r2SCAN+U predicts that Ag3Ti2F14 (C2/m) has a unit cell volume of 702.2 Å³, a number of formula units Z of 2 and a volume per atom of 18.48 Å³.
PET-OMat-S (machine-learned potential) gives AgZr (Pm-3m, no. 221) a unit cell volume (2 atoms) of 40.96 Å³ and a volume per atom of 20.48 Å³.